First-principles data

r2SCAN run on Sc2MgZn3 (P-3m1) finished: λ_dip (reflectance) = 460 nm, reflectance at the dip = 45 %
HSE06 run on La2CuInSe5 (Pnma) finished: theoretical lowest direct bandgap = 1.33 eV, theoretical electronic band gap E_g with SOC included = 1.31 eV
PBEsol run on Pb3HgSe2Te2 (R3m) finished: softest optical mode frequency at q = 0 (negative if unstable) = 33.06 1/cm
PBEsol run on CaCl4 (P-1) finished: directional harmonic mean hole mass ⟨1/m_h*⟩⁻¹ = 1.750 m_0, Hill-averaged shear modulus G_H = 7.39 GPa, aggregate Young's modulus Y (VRH) = 19.03 GPa, Poisson's ratio (Voigt–Reuss–Hill average) = 0.288, longitudinal wave speed c_L in a polycrystal = 3.258 km s⁻¹